First-principles data

NbMnB4 [Pbam]
functional: DFT (r2SCAN)
unit cell volume (Z = 4): 204.0 Å³

V<sub>2</sub>HgSe<sub>4</sub> [C2/m]
functional: r2SCAN+rVV10
unit cell volume: 351.1 Å³
number of formula units Z: 2

ilmenite-type ZnGeO<sub>3</sub>
functional: DFT (r2SCAN)
unit cell volume (hexagonal axes): 297.0 Å³
number of atoms in the cell: 30

α-USi<sub>2</sub>
functional: PET-OMat-S (machine-learned potential)
unit cell volume: 214.6 Å³
number of atoms in the cell: 12

ZnPd<sub>7</sub>Sr<sub>2</sub>P<sub>3</sub> [I-4m2]
functional: DFT (r2SCAN)
unit cell volume (26 atoms): 454.5 Å³
volume per atom: 17.48 Å³

Ga3AlP3As [R3m]
functional: GFN1-xTB (tight binding)
unit cell volume (hexagonal axes): 536.9 Å³
number of formula units Z: 3

Al<sub>3</sub>PtNd [I4mm]
functional: DFT (r2SCAN)
unit cell volume: 198.1 Å³
number of atoms in the cell: 10

Br [Cmce]
functional: rev-vdW-DF2
unit cell volume: 246.0 Å³
number of atoms in the cell: 8

AlKSTe [Pmm2]
functional: PBE+D4
unit cell volume (4 atoms): 126.8 Å³

Pd6MnCoPt2Ni14 [Fmm2]
functional: DFT (r2SCAN)
unit cell volume (96 atoms): 1186 Å³

Sn3PtSe8 [P-3m1]
functional: rev-vdW-DF2
unit cell volume: 296.2 Å³
number of atoms in the cell: 12

alpha-Ti [P6<sub>3</sub>/mmc]
functional: DFT-PBEsol
unit cell volume (2 atoms): 33.37 Å³

L12 AuAg<sub>3</sub> [Pm-3m]
functional: EAM (force field)
unit cell volume (4 atoms): 67.25 Å³

NbTi<sub>2</sub>N<sub>3</sub> [Immm]
functional: PW91
unit cell volume (Z = 2): 121.0 Å³

Nb2SiTe4 [P21/c]
functional: DFT (r2SCAN)
unit cell volume: 384.7 Å³
number of atoms in the cell: 14
volume per atom: 27.48 Å³

SnGaPtEu [Cmc2<sub>1</sub>]
functional: DFT (r2SCAN)
unit cell volume (16 atoms): 351.4 Å³

Sc<sub>4</sub>Se<sub>5</sub>S [Fdd2]
functional: DFT-PBEsol
unit cell volume: 1817 Å³
number of atoms in the cell: 80
volume per atom: 22.71 Å³

GaAl4P5 [I-4m2]
functional: PET-OMAD-S+D3(BJ) (machine-learned potential)
unit cell volume (20 atoms): 397.6 Å³
volume per atom: 19.88 Å³

Sn2Ge9Si5 [R3m]
functional: GFN1-xTB (tight binding)
unit cell volume (hexagonal axes): 1172 Å³
number of atoms in the cell: 48

AuSnBi [F-43m]
functional: DFT (LDA)
unit cell volume: 312.0 Å³
number of atoms in the cell: 12

Li<sub>3</sub>Se<sub>4</sub> [C2/m]
functional: r2SCAN+D4
unit cell volume: 615.4 Å³
number of formula units Z: 4
volume per atom: 21.98 Å³

NbHf<sub>2</sub>C<sub>3</sub> [P-3m1]
functional: DFT (r2SCAN)
unit cell volume: 72.18 Å³
number of formula units Z: 1

Co<sub>4</sub>YLi [F-43m]
functional: DFT (r2SCAN)
unit cell volume (24 atoms): 336.0 Å³

CaS<sub>2</sub>O<sub>6</sub> [R3]
functional: SevenNet-l3i5+D3(BJ) (machine-learned potential)
unit cell volume (hexagonal axes): 451.0 Å³
number of formula units Z: 3
volume per atom: 16.70 Å³

Pb<sub>3</sub>BaSeS<sub>3</sub> [I4/mmm]
functional: DFT (r2SCAN)
unit cell volume: 931.2 Å³
number of formula units Z: 4

Ni<sub>7</sub>Ge<sub>2</sub>Si<sub>2</sub> [P3m1]
functional: DFT (r2SCAN)
unit cell volume (Z = 1): 128.8 Å³

InAgMg<sub>6</sub> [P4/mmm]
functional: DFT-PBE
unit cell volume: 173.0 Å³
number of formula units Z: 1

W<sub>5</sub>Ta [C2/m]
functional: PET-MAD-S 1.6 (machine-learned potential)
unit cell volume: 194.8 Å³
number of atoms in the cell: 12
volume per atom: 16.23 Å³

ZrSn<sub>4</sub>STe<sub>9</sub> [Cm]
functional: r2SCAN+rVV10
unit cell volume (30 atoms): 935.9 Å³

Sr<sub>2</sub>SeTe [P4/mmm]
functional: rev-vdW-DF2
unit cell volume: 136.6 Å³
number of atoms in the cell: 4

AgCOBr [Pmn2<sub>1</sub>]
functional: r2SCAN+D3(BJ)+SOC
unit cell volume: 176.3 Å³
number of formula units Z: 2
volume per atom: 22.04 Å³

pyrite-type GeN<sub>2</sub> [Pa-3]
functional: DFT (r2SCAN)
unit cell volume: 102.7 Å³
number of atoms in the cell: 12
volume per atom: 8.559 Å³